Computed values

orthorhombic Y6Ir5Au [Immm]
functional: r²SCAN
number of electrons in occupied 4d states per Y atom: 2.1
centre of gravity of the occupied Y 4d states with respect to the Fermi energy: -2.85 eV
number of electrons in occupied 5d states per Ir atom: 8.1
centre of gravity of the occupied Ir 5d states with respect to the Fermi energy: -2.51 eV
number of electrons in occupied 5d states per Au atom: 9.6
centre of gravity of the occupied Au 5d states with respect to the Fermi energy: -5.34 eV